Calculated properties

r2SCAN+rVV10 predicts that Cs3TlSe3 (C2/m) has an energy above hull of 6 meV/atom, a cohesive energy of 2.95 eV/atom, a density of 4.81 g/cm³ and a formation energy with spin-orbit coupling of -1.119 eV/atom.
DFT (r2SCAN) gives Os3W (P6_3/mmc) a density of 21.68 g/cm³, an energy above competing phases of -4 meV/atom, a cohesive energy of 8.13 eV/atom and a states at Fermi level of 0.79 per eV per atom.
HSE06+SOC predicts that mobile holes (h⁺) in CuGeNO (Pmc2_1) has a Seebeck coefficient at 300 K (doping 1e+18 per cm³) of 564 μV/K, a Seebeck coefficient at 300 K (doping 1e+19 per cm³) of 367 μV/K, a Seebeck coefficient at 300 K (doping 1e+20 per cm³) of 178 μV/K and a Seebeck coefficient at 300 K (doping 1e+21 per cm³) of 36 μV/K.
DFT (r2SCAN) gives C2InNb4Sn (P-6m2) a states at the Fermi level of 0.45 per eV per atom.
DFT (r2SCAN) predicts that the (10-10) surface of ReRuOsB6 (P-3m1) has a work function of 5.02 eV.
DFT (r2SCAN) gives Hf2FeAg (P4/mmm) a sizes of spin moments (with spin-orbit coupling, Hf) of 0.26 μB and a sizes of spin moments (with spin-orbit coupling, Fe) of 1.67 μB.
r2SCAN with HSE06 band edges predicts that an Al antisite on the Ga site in CuAu-ordered AlGaN2 (under the most favorable growth conditions for the defect) has a formation energy with Fermi level at valence band top (charge 0) of -0.03 eV.
DFT (LDA) gives C8H8N18O8 (P-1) a hole mass (harmonic mean over directions) of 5.453 m_e.